At the revPBE level, SrCaFe2O6 in P4/mmm, No. 123 (remark: another spin order may be lower) shows a total magnetic moment per formula unit of 7.29 Bohr magnetons.
At the r2SCAN+rVV10 level, PbO in Ibam, No. 72 shows a total spin moment per formula unit of 0.00 μB.
At the r2SCAN level, Li14Mn2Se9 in P-3 shows a magnetic moment of 0.00 μB/formula unit.
At the r2SCAN level, AgWO4 in P-1, No. 2 shows a net moment per formula unit of 0.00 μB.
According to HSE06, Cd2ZnTe3 in Imm2 has a net magnetic moment of 0.00 μB/formula unit.
According to r2SCAN, ErHS in P4/nmm, No. 129 (remark: 4f moments left out) has a total magnetic moment per formula unit of 0.00 μB.
According to r2SCAN, TiP-type ZrP has a net magnetisation of 0.00 μB per formula unit.
At the HSE06 level, gamma-Pb3V2O8 shows a net magnetisation of 0.00 μB per formula unit.
According to optB86b-vdW, hexagonal Pd2Si has a total spin moment of 0.00 μB/formula unit.
According to PBEsol+SOC, Y2TiLi6 in P6/mmm, No. 191 (remark: doubtful) has a magnetic moment of 0.02 μB per formula unit.
At the PBE level, Nb2VMoO6 in R3, No. 146 (remark: another spin order may be lower) shows a net magnetic moment of 2.67 μB/formula unit.
According to r2SCAN+rVV10, Sc2BiO in P4/nmm, No. 129 has a net magnetisation of 0.00 μB per formula unit.
At the r2SCAN level, K2ZnH4 in Pnma, No. 62 shows a net moment of 0.00 μB/formula unit.
At the r2SCAN level, Hf2Zr3N4 in C2/m, No. 12 shows a magnetic moment per formula unit of 0.00 μB.
At the r2SCAN level, WMoC in P21/c, No. 14 shows a total spin moment of 0.00 μB/formula unit.
According to r2SCAN+U, TlV4O8 in Cm, No. 8 has a total magnetic moment per formula unit of 5.00 Bohr magnetons.
According to r2SCAN, In4Se3 in Pnnm has a net magnetic moment of 0.00 μB/formula unit.
According to HSE06+D3, Te3SeO8 in P-1, No. 2 has a magnetic moment of 0.00 μB per formula unit.
At the LDA level, CoNi2Hg in P4/mmm, No. 123 (remark: another spin order may be lower) shows a net magnetisation of 2.54 μB per formula unit.
According to r2SCAN+U, PdCrF6 in P-1, No. 2 has a magnetic moment of 0.00 μB per formula unit.
According to LDA (VWN), MnCo2Pt9 in P4/mmm, No. 123 has a magnetic moment per formula unit of 9.75 μB.
At the PBEsol+SOC level, ZnCrP2O7 in P1 (remark: another spin order may be lower) shows a total magnetic moment per formula unit of 4.00 Bohr magnetons.
According to HSEsol, Sr2NiUO6 in P21/c (remark: the magnetic order is undecided) has a magnetic moment per formula unit of 0.00 μB.
According to r2SCAN, Tb2Co2Ge in Cmmm (remark: 4f moments left out) has a net magnetic moment of 0.00 μB/formula unit.